DFT results

Q: What does PBEsol give for double perovskite Ba$_2$MgMoO$_6$?
A: The volume of the unit cell is 521.8 Å³ and the number of formula units Z is 4.

Q: What does PBE give for IrCoAl$_2$ intermetallic (Fm$\bar{3}$m)?
A: The unit cell volume (Z = 4) is 204.6 Å³.